DFT results

When ordered PbGeSe₀.₅Te₁.₅ in R3̄m is calculated with MACE-MPA-0 (machine-learned potential), the lowest zone-centre optic mode frequency (negative when imaginary) is -70.24 cm⁻¹.